1. HgSnGaF6 (P3, trigonal): HSE06 (remark: doubtful: it includes the strain energy of another functional's geometry) energy of formation -2.07 eV per atom
2. Cd2SiO5 (Imm2, orthorhombic), temperature: 300: HSE06 lattice thermal conductivity along c at 300 K by the Boltzmann equation in HSE06 2.73 W/(m K)
3. Ti(CO3)2 (P21/c, monoclinic), (001) facet: HSE06, as a correction to r2SCAN+rVV10 (remark: about 0.6 eV less on a face of like energy) surface ionisation energy by HSE06 at the most stable face 10.22 eV, surface electron affinity by HSE06 6.67 eV
4. Co3Cu (P-6m2), +1.6% biaxial strain in the (0001) plane, other dimensions held: PBEsol net moment 1.17 μB per atom
5. B4 ZnO, Cu–Ga defect pair (Cu(Zn)–Ga(Zn)): HSE06 binding energy (positive if they attract) (Fermi level at the valence band's top) -0.11 eV, binding energy (positive if they attract) (Fermi level at mid-gap) 0.08 eV, binding energy (positive if they attract) (Fermi level at the conduction band's bottom) 0.33 eV, binding energy (positive if they attract) (between neutral defects) 0.33 eV
6. Mg2(BO3)F (Pnma, orthorhombic), 600 K: r2SCAN frequency below which heat is carried (50%) 114 cm-1, frequency below which heat is carried (90%) 305 cm-1
7. LaAgGeTe3 (P21/m, monoclinic): r2SCAN and r2SCAN+rVV10 highest polar longitudinal frequency 167 cm-1
8. Sc3VO4Br4 (Fmm2), at 3 GPa: vdW-DF2 net moment 0.17 μB per atom
9. β-FeSi2, F-on-Si substitution (F(Si)) (site 1 of 2), 1 in every 16 substituted: PBEsol lattice constant a 9.780 Å, lattice constant b 7.768 Å, lattice constant c 7.721 Å, mean distance from the doped site to its 9 nearest neighbours 2.504 Å, change in volume per atom 0.415 %
10. Sr5Si3 (I4/mcm, tetragonal): r2SCAN sunlight absorbed by an opaque piece 60 %, daylight through a 10 nm film 27 %, width of hyperbolic range 0.00 eV, mean interband ε2 from 800 to 2500 nm 6.8
11. La2AgS4 (P21/c, monoclinic): r2SCAN band centre from the valence band top (filled shells, S 3p) -2.32 eV
12. AuBr3 (P21/c, monoclinic): GW (G₀W₀@r2SCAN) computed band gap 1.82 eV